Computed values

DFT-r2SCAN gives tetragonal Ti3TaRu4 (space group I4/mmm, #139) an elastic constant (C11) of 392 GPa, an elastic constant (C12) of 194 GPa, an elastic constant (C13) of 137 GPa, an elastic constant (C33) of 454 GPa, an elastic constant (C44) of 98.8 GPa and an elastic constant (C66) of 158 GPa.

DFT-r2SCAN predicts that triclinic CrW2TeO12 (space group P1, #1) has an elastic constant (C11) of 129 GPa, an elastic constant (C12) of 42.0 GPa, an elastic constant (C13) of -11.1 GPa, an elastic constant (C22) of 192 GPa, an elastic constant (C23) of 34.9 GPa and an elastic constant (C33) of 200 GPa.

r²SCAN+rVV10 predicts that rhombohedral BiScSe2 (space group R-3m, #166) has an elastic constant (C11) of 82.9 GPa, an elastic constant (C12) of 34.3 GPa, an elastic constant (C13) of 28.8 GPa, an elastic constant (C33) of 202 GPa, an elastic constant (C44) of 5.7 GPa and an elastic constant (C14) of 1.3 GPa.

r²SCAN+U gives monoclinic NaFeP2O6F2 (space group P2_1/c, #14) an elastic constant (C11) of 151 GPa, an elastic constant (C12) of 28.8 GPa, an elastic constant (C13) of 33.5 GPa, an elastic constant (C22) of 58.8 GPa, an elastic constant (C23) of 31.8 GPa and an elastic constant (C33) of 172 GPa.

DFT-r2SCAN gives trigonal LiAg(BF4)2 (space group P-3m1, #164) an elastic constant (C11) of 74.6 GPa, an elastic constant (C12) of 39.0 GPa, an elastic constant (C13) of 24.4 GPa, an elastic constant (C33) of 46.8 GPa, an elastic constant (C44) of 15.5 GPa and an elastic constant (C14) of -2.7 GPa.

DFT-r2SCAN gives orthorhombic YRhSb (space group Pnma, #62) an elastic constant (C11) of 169 GPa, an elastic constant (C12) of 66.0 GPa, an elastic constant (C13) of 72.6 GPa, an elastic constant (C22) of 198 GPa, an elastic constant (C23) of 132 GPa and an elastic constant (C33) of 193 GPa.

DFT-r2SCAN gives monoclinic AgTiTeO6 (space group C2/c, #15) an elastic constant (C46) of -1.8 GPa.

DFT-r2SCAN predicts that monoclinic ZrO2 (space group P21/c) has an elastic constant (C44) of 86.1 GPa, an elastic constant (C55) of 88.7 GPa, an elastic constant (C66) of 129 GPa, an elastic constant (C15) of 47.5 GPa, an elastic constant (C25) of -6.0 GPa and an elastic constant (C35) of 9.0 GPa.

r²SCAN+rVV10 predicts that Ag2Ga2TeSe3 (space group C2) has an elastic constant (C44) of 20.6 GPa, an elastic constant (C55) of 14.0 GPa, an elastic constant (C66) of 21.4 GPa, an elastic constant (C15) of -7.5 GPa, an elastic constant (C25) of 0.2 GPa and an elastic constant (C35) of 2.5 GPa.

DFT-r2SCAN predicts that tetragonal Al4C2SeS (space group I-4, #82) has an elastic constant (C16) of 0.2 GPa.

DFT-r2SCAN predicts that hexagonal Ti6BBi2 (space group P-62m, #189) has an elastic constant (C11) of 207 GPa, an elastic constant (C12) of 78.3 GPa, an elastic constant (C13) of 76.0 GPa, an elastic constant (C33) of 180 GPa and an elastic constant (C44) of 78.9 GPa.

r²SCAN+rVV10 predicts that C18H24CuN2O12 (space group P-1) has an elastic constant (C24) of -1.2 GPa, an elastic constant (C25) of -1.7 GPa, an elastic constant (C26) of 12.4 GPa, an elastic constant (C34) of 1.4 GPa, an elastic constant (C35) of -1.1 GPa and an elastic constant (C36) of 9.2 GPa.

r²SCAN+rVV10 and r²SCAN predicts that orthorhombic Ba3P4 (space group Fdd2, #43) has an elastic constant (C44) of 22.6 GPa, an elastic constant (C55) of 19.5 GPa and an elastic constant (C66) of 26.4 GPa.

r²SCAN+rVV10 gives monoclinic Ca2InSbAs (space group P2_1/m, #11) an elastic constant (C46) of 1.5 GPa.

r²SCAN and HSE06 predicts that monoclinic CuS3O9 (space group Cc, #9) has an elastic constant (C46) of -0.1 GPa.

r²SCAN+U gives rhombohedral Ti8O13 (space group R-3, #148) an elastic constant (C15) of -7.7 GPa.

DFT-r2SCAN gives FePd2Ag (space group P4/mmm) an elastic constant (C11) of 215 GPa, an elastic constant (C12) of 100 GPa, an elastic constant (C13) of 136 GPa, an elastic constant (C33) of 178 GPa, an elastic constant (C44) of 75.3 GPa and an elastic constant (C66) of 50.7 GPa.

DFT-r2SCAN predicts that Ba2AlO3F (space group P4/nmm) has an elastic constant (C11) of 167 GPa, an elastic constant (C12) of 109 GPa, an elastic constant (C13) of 55.1 GPa, an elastic constant (C33) of 131 GPa, an elastic constant (C44) of 34.2 GPa and an elastic constant (C66) of 111 GPa.

DFT-r2SCAN gives orthorhombic cobalt arsenide (space group Pnma, #62) an elastic constant (C44) of 71.8 GPa, an elastic constant (C55) of 109 GPa and an elastic constant (C66) of 111 GPa.

DFT-r2SCAN gives orthorhombic ErPdGa (space group Pnma, #62) an elastic constant (C44) of 47.7 GPa, an elastic constant (C55) of 13.1 GPa and an elastic constant (C66) of 22.0 GPa.

DFT-r2SCAN predicts that MgFeSn2 (space group Cmcm) has an elastic constant (C11) of 66.5 GPa, an elastic constant (C12) of 52.7 GPa, an elastic constant (C13) of 52.9 GPa, an elastic constant (C22) of 114 GPa, an elastic constant (C23) of 35.9 GPa and an elastic constant (C33) of 121 GPa.

DFT-r2SCAN predicts that orthorhombic SrZn(AsO4)(OH) (space group P2_12_12_1, #19) has an elastic constant (C11) of 153 GPa, an elastic constant (C12) of 46.0 GPa, an elastic constant (C13) of 55.6 GPa, an elastic constant (C22) of 98.7 GPa, an elastic constant (C23) of 43.3 GPa and an elastic constant (C33) of 178 GPa.

DFT-r2SCAN gives rhombohedral HfTiC2 (space group R-3m, #166) an elastic constant (C11) of 501 GPa, an elastic constant (C12) of 123 GPa, an elastic constant (C13) of 127 GPa, an elastic constant (C33) of 494 GPa, an elastic constant (C44) of 191 GPa and an elastic constant (C14) of 3.0 GPa.

DFT-r2SCAN predicts that tetragonal CaAg6Ga2 (space group P4/mmm, #123) has an elastic constant (C11) of 96.0 GPa, an elastic constant (C12) of 65.3 GPa, an elastic constant (C13) of 75.5 GPa, an elastic constant (C33) of 109 GPa, an elastic constant (C44) of 43.0 GPa and an elastic constant (C66) of 29.2 GPa.

DFT-r2SCAN gives rhombohedral Zn2InSbO6 (space group R3, #146) an elastic constant (C15) of -8.1 GPa.

DFT-r2SCAN predicts that YbAuIn (space group P-62m) has an elastic constant (C11) of 115 GPa, an elastic constant (C12) of 54.0 GPa, an elastic constant (C13) of 63.1 GPa, an elastic constant (C33) of 82.8 GPa and an elastic constant (C44) of 41.0 GPa.

DFT-r2SCAN predicts that monoclinic Y6PS5 (space group C2/m, #12) has an elastic constant (C44) of 78.3 GPa, an elastic constant (C55) of 78.0 GPa, an elastic constant (C66) of 55.7 GPa, an elastic constant (C15) of -31.2 GPa, an elastic constant (C25) of 30.8 GPa and an elastic constant (C35) of -0.2 GPa.

DFT-r2SCAN gives monoclinic BaAu4In (space group C2/m, #12) an elastic constant (C44) of 18.7 GPa, an elastic constant (C55) of 16.8 GPa, an elastic constant (C66) of 6.0 GPa, an elastic constant (C15) of 5.5 GPa, an elastic constant (C25) of 1.7 GPa and an elastic constant (C35) of 0.1 GPa.

r²SCAN+rVV10 predicts that MgAs2 (space group P21/c) has an elastic constant (C44) of 10.8 GPa, an elastic constant (C55) of 21.5 GPa, an elastic constant (C66) of 22.5 GPa, an elastic constant (C15) of -1.0 GPa, an elastic constant (C25) of 4.1 GPa and an elastic constant (C35) of -0.2 GPa.

r²SCAN+rVV10 predicts that monoclinic C3H5ClCu2N4S (space group C2/c, #15) has an elastic constant (C46) of -0.2 GPa.

DFT-r2SCAN predicts that tetragonal Ba3TiO5 (space group I4/mcm, #140) has an elastic constant (C11) of 115 GPa, an elastic constant (C12) of 40.8 GPa, an elastic constant (C13) of 60.9 GPa, an elastic constant (C33) of 130 GPa, an elastic constant (C44) of 48.1 GPa and an elastic constant (C66) of 32.6 GPa.

r²SCAN+rVV10 predicts that Ba2TiS4 (space group Pnma) has an elastic constant (C11) of 90.4 GPa, an elastic constant (C12) of 31.6 GPa, an elastic constant (C13) of 31.0 GPa, an elastic constant (C22) of 64.8 GPa, an elastic constant (C23) of 16.1 GPa and an elastic constant (C33) of 53.8 GPa.